Q: What does r²SCAN give for tetragonal Nb7Ir [I4/mmm, no. 139]?
A: The lowest optical phonon at the zone centre (negative if imaginary) is 114.9 cm⁻¹.

Task: estimate the WC result for hexagonal Ca2SrI6 [P-62m, no. 189].
Answer: lowest optical phonon at the zone centre (negative if imaginary) -66.88 cm⁻¹